{"formula": "CuPtO2", "sg": "Pmmm", "xc": "r2SCAN+U", "remark": "the magnetic order is undecided", "magnetic moment [μB per atom]": 0.00}
{"formula": "CoIrGaAl", "sg": "F-43m, cubic", "xc": "DFT-r2SCAN", "magnetic moment [μB per atom]": 0.00}
{"formula": "PrH3 (praseodymium trihydride)", "sg": "C2/m, monoclinic", "xc": "DFT-PBEsol", "remark": "4f moments left out", "magnetic moment [μB per atom]": 0.00}
{"formula": "P4O10", "sg": "R3", "xc": "DFT-r2SCAN", "magnetic moment [μB per atom]": 0.00}
{"formula": "CoFe", "sg": "Cmme, orthorhombic", "xc": "WC", "magnetic moment [μB per atom]": 2.07, "lab value": "CoFe (Pm-3m): saturation moment per atom = 2.42 μB (ordered alloy)"}
{"formula": "UN2", "sg": "Fm-3m", "xc": "DFT-r2SCAN", "magnetic moment [μB per atom]": 0.00}
{"formula": "MnFe14Si", "sg": "Cmmm, orthorhombic", "xc": "DFT-r2SCAN", "magnetic moment [μB per atom]": 2.43}
{"formula": "Cd3BeO4", "sg": "Pmn2_1, orthorhombic", "xc": "DFT-r2SCAN", "magnetic moment [μB per atom]": 0.00}
{"formula": "FeSiO3", "sg": "C2/c", "xc": "r2SCAN+U", "magnetic moment [μB per atom]": 0.00}
{"formula": "Fe14CoNi", "sg": "I4/mmm, tetragonal", "xc": "DFT-r2SCAN", "magnetic moment [μB per atom]": 2.44}
{"formula": "TlCoAsCl6", "sg": "P312, trigonal", "xc": "r2SCAN+U+rVV10", "magnetic moment [μB per atom]": 0.33}
{"formula": "Pd4Te", "sg": "Fdd2, orthorhombic", "xc": "DFT-r2SCAN", "magnetic moment [μB per atom]": 0.00}
{"formula": "V5Mn4Al2Si", "sg": "P-3m1, trigonal", "xc": "DFT-r2SCAN", "magnetic moment [μB per atom]": 0.76}
{"formula": "Ag2Al", "sg": "Cmcm, orthorhombic", "xc": "r2SCAN+rVV10", "magnetic moment [μB per atom]": 0.00}
{"formula": "Nb5C4", "sg": "C2/m, monoclinic", "xc": "DFT-r2SCAN", "magnetic moment [μB per atom]": 0.00}
{"formula": "Nb2CrSi6", "sg": "C222, orthorhombic", "xc": "DFT-r2SCAN", "magnetic moment [μB per atom]": 0.00}
{"formula": "ordered Sn0.5Si0.5O2", "sg": "P2, monoclinic", "xc": "r2SCAN+rVV10", "magnetic moment [μB per atom]": 0.00}
{"formula": "CeNiMg3Al", "sg": "Cmcm, orthorhombic", "xc": "DFT-r2SCAN", "magnetic moment [μB per atom]": 0.23}
{"formula": "EuWO4 (europium(II) tungstate)", "sg": "I4_1/a, tetragonal", "xc": "revPBE+D3", "remark": "D3 may have made this false", "magnetic moment [μB per atom]": 1.17}
{"formula": "TaPd15Se32", "sg": "P1, triclinic", "xc": "DFT-r2SCAN", "magnetic moment [μB per atom]": 0.00}
{"formula": "Y2FeNiAl4", "sg": "Amm2, orthorhombic", "xc": "DFT-r2SCAN", "magnetic moment [μB per atom]": 0.00}
{"formula": "NaLa2(CO3)3F", "sg": "P-6m2", "xc": "DFT-r2SCAN", "magnetic moment [μB per atom]": 0.00}
{"formula": "BaCrSeO6", "sg": "C2", "xc": "DFT-r2SCAN", "magnetic moment [μB per atom]": 0.00}
{"formula": "NaEuVO4", "sg": "Cmcm, orthorhombic", "xc": "DFT-r2SCAN", "magnetic moment [μB per atom]": 1.00}